Calculated properties

* HfNbAlC (space group P63mc, No. 186): r2SCAN unit cell volume (Z = 2) 123.2 Å³, volume per atom 15.40 Å³
* Cs4NiO4 (space group C2/m, No. 12): PET-OMat-S (machine-learned potential) (remark: doubtful: it relaxed to a cell whose proportions differ from the given one's by over 8%) cell volume V (Z = 2) 467.6 Å³, volume per atom 25.98 Å³
* AgLaO2 (space group R-3m): SevenNet-0+D3(BJ) (machine-learned potential) unit cell volume (hexagonal axes, 12 atoms) 187.7 Å³, volume per atom 15.64 Å³
* In2Al3N3P2 (space group R3m): HSE06 unit cell volume (hexagonal axes) 476.7 Å³, number of formula units Z 3